DFT results

Q: What does r²SCAN give for Y4SnGeN (space group Cmcm)?
A: The magnetization is 0.033 T and the DOS spin polarization at EF is 41 %.

Task: estimate the r²SCAN result for Co2RhIr2 (space group No. 164).
Answer: magnetization 0.71 T and DOS spin polarization at EF 1 %

Q: What does r²SCAN give for La6Ge2C (space group No. 14)?
A: The magnetization is 0.16 T and the DOS spin polarization at EF is 23 %.

Q: What does r²SCAN+U give for Yb2Fe2O7 (space group Fd-3m)?
A: The magnetization is 0.57 T and the DOS spin polarization at EF is 100 %.

Task: estimate the r²SCAN result for MoCoP (space group Pnma).
Answer: magnetization 0.045 T and DOS spin polarization at EF 38 %

Task: estimate the r²SCAN+rVV10 result for Sb2F13 (space group No. 2).
Answer: magnetization 0.056 T and DOS spin polarization at EF -100 %

Q: What does r²SCAN+rVV10 give for CaLa2N (space group No. 164)?
A: The magnetization is 0.088 T and the DOS spin polarization at EF is -41 %.